Calculated properties

[r2SCAN] tetragonal CaNiAl3 (space group I4mm): EFG tensor eigenvalue V_zz for Ca = 1.73 ×10²¹ V/m², η of the EFG at Ca = 0.00, absolute value of the nuclear quadrupole coupling constant of calcium = 1.71 MHz, position of the highest-frequency peak in the calcium NQR spectrum = 0.367 MHz, EFG tensor eigenvalue V_zz for Ni = 0.87 ×10²¹ V/m², η of the EFG at Ni = 0.00
[r2SCAN] monoclinic LiMnIn4S8 (space group Cm): EFG tensor eigenvalue V_zz for Li = -0.03 ×10²¹ V/m², EFG tensor eigenvalue V_zz for Mn = -1.40 ×10²¹ V/m², η of the EFG at Mn = 0.30, absolute value of the nuclear quadrupole coupling constant of manganese = 11.2 MHz, position of the highest-frequency peak in the manganese NQR spectrum = 3.30 MHz